rhombohedral bismuth triselenide (R-3m) was studied in PBEsol+D3(BJ), where its unit cell volume (hexagonal axes, 15 atoms) equals 407.6 Å³ and its volume per atom equals 27.17 Å³.
Within PET-OMAD-S (machine-learned potential), rock-salt LuS (Fm-3m) is found to have a cell volume V of 150.1 Å³, a number of formula units Z of 4 and a volume per atom of 18.77 Å³.
C4 Mo2 Si1 Zr1 (P3m1) was studied in DFT-r2SCAN, where its unit cell volume (8 atoms) equals 103.4 Å³ and its volume per atom equals 12.92 Å³.
zinc-blende gallium(III) phosphide (F-43m) was studied in AM05, where its unit cell volume equals 162.0 Å³ and its number of atoms in the cell equals 8.
Within DFT-HSE06, Ag1 Gd2 Zn1 (P4/mmm) is found to have a unit-cell volume (4 atoms) of 97.43 Å³.
iridium ditelluride (C2/m) was studied in r2SCAN+rVV10, where its unit cell volume equals 430.0 Å³ and its number of formula units Z equals 6.
Within r2SCAN+U, F4 Mg1 Mn1 (P2_1/c) is found to have a conventional cell volume (12 atoms) of 143.5 Å³.
Sn2SiGeO8 (Pmmm) was studied in MACE-MPA-0 (machine-learned potential), where its unit cell volume equals 258.1 Å³ and its number of formula units Z equals 2.
Within Stillinger-Weber (force field), ordered Zn0.5Cd0.5Te (P-4m2) is found to have a unit cell volume of 124.2 Å³, a number of atoms in the cell of 4 and a volume per atom of 31.05 Å³.
Within r2SCAN+SOC, Ge1 Pb3 Sn4 (Pmm2) is found to have a conventional cell volume (8 atoms) of 288.2 Å³.
Within DFT-PBEsol, ordered BaHf0.5Zr0.5As2 (P4mm) is found to have a unit cell volume (8 atoms) of 238.7 Å³ and a volume per atom of 29.84 Å³.
Hf4CO (P21/c) was studied in r2SCAN+rVV10, where its conventional cell volume (Z = 2) equals 186.8 Å³.
Within DFT-r2SCAN, Li2 Mg2 Sr1 (R-3m) is found to have a unit cell volume (hexagonal axes) of 404.2 Å³, a number of formula units Z of 3 and a volume per atom of 26.95 Å³.
Li1 Rb2 Sb2 Sc1 (Ibam) was studied in DFT-r2SCAN, where its volume of the unit cell equals 836.6 Å³ and its number of atoms in the cell equals 24.
TaCo3 (Pmmn) was studied in HISS, where its unit cell volume equals 106.0 Å³ and its number of formula units Z equals 2.
Within HISS, Co1 Cu2 In2 Pt1 Zr2 (P-4m2) is found to have a unit-cell volume (8 atoms) of 134.6 Å³.
B2 N1 P1 (Pmn2_1) was studied in DFT-HSE06, where its conventional cell volume (8 atoms) equals 68.30 Å³ and its volume per atom equals 8.537 Å³.
C2 Hf1 Si1 (R3m) was studied in SevenNet-l3i5 (machine-learned potential), where its conventional cell volume (hexagonal axes) equals 162.9 Å³ and its number of formula units Z equals 3.
Sn6SiC (P3m1) was studied in DFT-HSE06, where its unit cell volume (Z = 1) equals 224.6 Å³.
Within r2SCAN+U+rVV10, Br8 Co2 K1 Pd1 (P-1) is found to have a volume of the unit cell of 340.0 Å³ and a number of formula units Z of 1.
β-gallia (C2/m) was studied in DFT (LDA), where its unit-cell volume equals 204.4 Å³ and its number of atoms in the cell equals 20.
Within DFT-HSE06, Ag3P (Pm-3m) is found to have a volume of the conventional unit cell of 111.5 Å³ and a number of formula units Z of 1.
KInSn2S6 (P-31m) was studied in DFT-PBE, where its conventional cell volume equals 289.3 Å³ and its number of formula units Z equals 1.
Within GFN1-xTB (tight binding), ordered Sn0.2Si0.8 (R3m) is found to have a volume of the conventional unit cell (hexagonal axes) of 710.6 Å³ and a number of atoms in the cell of 30.